orthorhombic La4Cu4As3P in Imm2, no. 44, at 1.5 GPa by r2SCAN meta-GGA → d_max from P to its first coordination shell 2.326 Å, ΔV/V0 -1.558 %